Formula	Symmetry	Method	Remark	Result
BaAgO2	P4/mmm	r2SCAN meta-GGA	-	unit-cell volume 67.00 Å³; number of atoms in the cell 4
TaRh7	Fm-3m	PET-MAD-S 1.6 (machine-learned potential)	-	unit-cell volume (32 atoms) 450.7 Å³; volume per atom 14.08 Å³
O'3-sodium nickelate	-	r2SCAN+U, at 300 K with vibrations	-	unit-cell volume 80.08 Å³; number of atoms in the cell 8
Ga4SeTe5	Imm2	DFT (PBEsol)	-	unit-cell volume 501.7 Å³; number of atoms in the cell 20; volume per atom 25.08 Å³
Fe4Ni3Mn	Pmmm	HSE06 hybrid DFT	doubtful: it relaxed to a cell whose proportions differ from the given one's by over 8%	unit-cell volume (8 atoms) 99.20 Å³
TiMoAl6	P4/mmm	DFT-LDA	-	unit-cell volume (Z = 1) 118.2 Å³; volume per atom 14.77 Å³
CrRh2	Immm	r2SCAN+rVV10	not the ground state; doubtful: a missing or small moment may come from starting with too little spin, or none	unit-cell volume 77.29 Å³; number of atoms in the cell 6
Cd3MgSeTe3	Pmm2	PET-OMAD-S (machine-learned potential)	-	unit-cell volume 259.2 Å³; number of atoms in the cell 8; volume per atom 32.40 Å³
V2WOs2Si	P-3m1	r2SCAN meta-GGA	-	unit-cell volume (6 atoms) 80.82 Å³; volume per atom 13.47 Å³
MgZnO2	P-6m2	DFT (PBE)	-	unit-cell volume 46.39 Å³; number of formula units Z 1
MgRhCu2	P4/mmm	HSE06 hybrid DFT	-	unit-cell volume (4 atoms) 53.98 Å³
LaCr2Ge2C	P4/mmm	r2SCAN meta-GGA	-	unit-cell volume (6 atoms) 94.71 Å³
MgTl2SiSe4	I-42m	DFT (PBEsol)	-	unit-cell volume 410.0 Å³; number of formula units Z 2; volume per atom 25.62 Å³
LaF2I	R-3m	rev-vdW-DF2	-	unit-cell volume (hexagonal axes, Z = 6) 535.1 Å³; volume per atom 22.30 Å³
Fe3Co10Ni	P3m1	EAM (force field)	-	unit-cell volume 156.3 Å³; number of formula units Z 1
Mn3SeS2	Imm2	HSE06+D3	-	unit-cell volume 265.9 Å³; number of formula units Z 2; volume per atom 22.16 Å³